Computed values

With r2SCAN+rVV10 with HSE06 band edges, we obtain for TiAl(101) on ZrO₂(001) (baddeleyite type) an electron barrier of 0.93 eV. With DFT (r2SCAN), we obtain for Ca2 Ge3 Pd4 Sb1 [#115] a field gradient Vzz (Ca) of 0.62 ×10²¹ V/m², a field gradient's asymmetry (Ca) of 0.35, a quadrupole coupling size (Ca) of 0.614 MHz, a highest NQR line (Ca) of 0.130 MHz, a field gradient Vzz (Sb) of -17.0 ×10²¹ V/m² and a field gradient's asymmetry (Sb) of 0.00. Calculations on Bi2 Co2 O5 [#32] with r2SCAN+U+rVV10 yield a density of 8.51 g/cm³ and an energy above competing phases of 78 meV/atom. With DFT (r2SCAN), we obtain for Al1 Pt4 Si3 Y2 [#115] a colour CIELAB (L*) of 72, a colour CIELAB (a*) of 8, a colour CIELAB (b*) of 7 and a colour CIELAB (C*) of 10. With r2SCAN + spin-orbit coupling, we obtain for Fe4 Pd5 Pt4 [#87] a magnetic hardness parameter of 1.01, a bound on the energy product of 222 kJ/m³ and a spin magnetisation of 1.06 T. Calculations on Ag1 K2 Sb1 [#63] with hybrid DFT (HSE06) yield a calculated least direct gap of 1.95 eV. Calculations on α-MnTe with r2SCAN+rVV10 yield a mean phonon frequency (Mn) of 121 cm-1 and a mean phonon frequency (Te) of 102 cm-1. With DFT (r2SCAN), we obtain for Ba2 O6 Pr1 Ru1 [#12] (remark: 4f levels left out) a calculated band gap of 1.08 eV. Calculations on the (210) surface of CuMg3O4 [Pm-3m] (ending in half a plane of Mg2O2 over CuMgO2) with DFT (r2SCAN) yield a mean surface energy of 1.71 J/m² and a mean tensile surface stress averaged over directions of 2.4 N/m. With r2SCAN+rVV10, we obtain for Al2 As4 Cd1 Ge1 [#82] a net magnetic moment of 0.00 μB/atom. With r2SCAN+rVV10 with HSE06 band edges, we obtain for an oxygen atom occupying an arsenic lattice site in Al1 As4 In3 [#215] (remark: further charges may be stable) a zero phonon line (hole capture at charge -1) of 0.69 eV, a relaxation energy (hole capture at charge -1) of 0.35 eV, a mean phonon energy (hole capture at charge -1) of 21 meV, a classical barrier to nonradiative capture (hole capture at charge -1) of 0.08 eV, an emission peak if radiative (hole capture at charge -1) of 0.34 eV and an emission width at 300 K (hole capture at charge -1) of 0.32 eV. Calculations on Ba1 O6 Sn1 Sr1 Zr1 [#216] with DFT (r2SCAN) (remark: signs depend on the cell's orientation) yield a second-harmonic coefficient (d14) of 0.08 pm/V.